Task: estimate the r²SCAN result for PuSnO (P4/nmm, no. 129).
Answer: formation energy -2.10 eV/atom

Task: estimate the r²SCAN result for Ca$_2$BeZn$_3$P$_4$ (C2/m, no. 12).
Answer: formation energy -0.84 eV/atom

Task: estimate the r2SCAN+rVV10 result for LiSbS2 (P-3m1).
Answer: formation energy -0.71 eV/atom

Q: What does r²SCAN give for NiPb (P4/nmm, no. 129)?
A: The formation energy is 0.05 eV/atom.

Q: What does r²SCAN give for Ti$_4$ON$_3$ (Pm$\bar{3}$m, no. 221)?
A: The formation energy is -2.10 eV/atom.

Task: estimate the r²SCAN result for Li$_3$CuSe$_2$ (Ibam, no. 72).
Answer: formation energy -1.07 eV/atom

Q: What does AM05 give for BiInSe$_2$ (R3m, no. 160) (remark: doubtful: it includes the strain energy of another functional's geometry)?
A: The formation energy is -0.34 eV/atom.

Q: What does r²SCAN give for Sc$_8$Ni$_2$Pt (C2/m, no. 12)?
A: The formation energy is -0.47 eV/atom.

Task: estimate the PBEsol result for CdHg4SeTe4 (Imm2).
Answer: formation energy -0.19 eV/atom

Q: What does r²SCAN give for CrRh$_8$Pt$_2$ (C2/m, no. 12)?
A: The formation energy is -0.08 eV/atom.

Task: estimate the HSE06 result for Sr2Zr3O8 (C2/m) (remark: doubtful: two programs disagree under PBEsol).
Answer: formation energy -3.42 eV/atom

Task: estimate the r²SCAN result for Gd3Mg2Au3Al (Amm2).
Answer: formation energy -0.74 eV/atom